Formula, Space group, System, Method, Calculated band gap [eV]
TaNbMo2, Cmm2, "(010) surface, 11.4 Å film", DFT (r2SCAN), 0.00
Cs2 S6 Y2 Zr1, C2/m, -, hybrid DFT (HSE06), 2.83